compound  symmetry  functional  result
NiInZrSe3  Cmcm, #63  r2SCAN meta-GGA  number of electrons in occupied 4p states per Se atom 4.6; centre of gravity of the occupied Se 4p states with respect to the Fermi energy -3.64 eV
C14H16N2O3  P-1, #2  r²SCAN+rVV10  number of electrons in occupied 2p states per C atom 2.7; normalized first moment of the occupied C 2p projected density of states about the VBM -5.44 eV; number of electrons in occupied 1s states per H atom 0.7; normalized first moment of the occupied H 1s projected density of states about the VBM -5.70 eV; number of electrons in occupied 2p states per O atom 4.3; normalized first moment of the occupied O 2p projected density of states about the VBM -4.59 eV
CsCl-type ScPt  -  r2SCAN meta-GGA  number of electrons in occupied 3d states per Sc atom 1.8; centre of gravity of the occupied Sc 3d states with respect to the Fermi energy -3.11 eV; number of electrons in occupied 5d states per Pt atom 9.0; centre of gravity of the occupied Pt 5d states with respect to the Fermi energy -3.84 eV
CsRbKSb  P-3m1, #164  r²SCAN+rVV10  number of electrons in occupied 5p states per Cs atom 6.0; normalized first moment of the occupied Cs 5p projected density of states about the VBM -9.81 eV; number of electrons in occupied 4p states per Rb atom 6.0; normalized first moment of the occupied Rb 4p projected density of states about the VBM -12.25 eV; number of electrons in occupied 3p states per K atom 6.0; normalized first moment of the occupied K 3p projected density of states about the VBM -14.80 eV
Rb3KTl2I6  C2/m  r²SCAN+rVV10  number of electrons in occupied 4p states per Rb atom 6.0; normalized first moment of the occupied Rb 4p projected density of states about the VBM -9.85 eV; number of electrons in occupied 3p states per K atom 6.0; normalized first moment of the occupied K 3p projected density of states about the VBM -12.68 eV; number of electrons in occupied 6s states per Tl atom 2.0; normalized first moment of the occupied Tl 6s projected density of states about the VBM -3.58 eV
InCr2V2Te8  Imm2  r²SCAN+rVV10  number of electrons in occupied 5s states per In atom 1.1; centre of gravity of the occupied In 5s states with respect to the Fermi energy -6.60 eV; number of electrons in occupied 5p states per In atom 1.8; number of electrons in occupied 3d states per Cr atom 4.9; centre of gravity of the occupied Cr 3d states with respect to the Fermi energy -2.13 eV; number of electrons in occupied 3d states per V atom 3.8
KLiI2Br6  P1, #1  r²SCAN+rVV10  number of electrons in occupied 3p states per K atom 6.0; centre of gravity of the occupied K 3p states with respect to the Fermi energy -13.37 eV; number of electrons in occupied 5p states per I atom 4.5; centre of gravity of the occupied I 5p states with respect to the Fermi energy -3.55 eV; number of electrons in occupied 4p states per Br atom 5.4; centre of gravity of the occupied Br 4p states with respect to the Fermi energy -2.60 eV
La3Pt2Ga3  P-62m, #189  r2SCAN meta-GGA  number of electrons in occupied 5d states per La atom 2.1; centre of gravity of the occupied La 5d states with respect to the Fermi energy -2.59 eV; number of electrons in occupied 4f states per La atom 0.2; centre of gravity of the occupied La 4f states with respect to the Fermi energy -1.94 eV; number of electrons in occupied 5d states per Pt atom 8.9; centre of gravity of the occupied Pt 5d states with respect to the Fermi energy -3.39 eV
Ce3RhPt2InPb2  Amm2, #38  r2SCAN meta-GGA  number of electrons in occupied 6s states per Pb atom 1.5; centre of gravity of the occupied Pb 6s states with respect to the Fermi energy -8.95 eV; number of electrons in occupied 6p states per Pb atom 2.6; centre of gravity of the occupied Pb 6p states with respect to the Fermi energy -2.54 eV
Sn4As3  R-3m, #166  r²SCAN+rVV10  number of electrons in occupied 5s states per Sn atom 1.6; centre of gravity of the occupied Sn 5s states with respect to the Fermi energy -6.57 eV; number of electrons in occupied 5p states per Sn atom 2.1; number of electrons in occupied 4s states per As atom 1.6; centre of gravity of the occupied As 4s states with respect to the Fermi energy -10.89 eV; number of electrons in occupied 4p states per As atom 3.6
NiPt2Sn4  C2/m  r2SCAN meta-GGA  number of electrons in occupied 3d states per Ni atom 8.9; centre of gravity of the occupied Ni 3d states with respect to the Fermi energy -1.93 eV; number of electrons in occupied 5d states per Pt atom 9.0; centre of gravity of the occupied Pt 5d states with respect to the Fermi energy -3.61 eV; number of electrons in occupied 5s states per Sn atom 1.5; centre of gravity of the occupied Sn 5s states with respect to the Fermi energy -7.29 eV
TmCo2Si2  I4/mmm, #139  r2SCAN meta-GGA  number of electrons in occupied 5d states per Tm atom 2.3; centre of gravity of the occupied Tm 5d states with respect to the Fermi energy -3.27 eV; number of electrons in occupied 3d states per Co atom 8.0; centre of gravity of the occupied Co 3d states with respect to the Fermi energy -2.21 eV; number of electrons in occupied 3p states per Si atom 3.0; centre of gravity of the occupied Si 3p states with respect to the Fermi energy -3.90 eV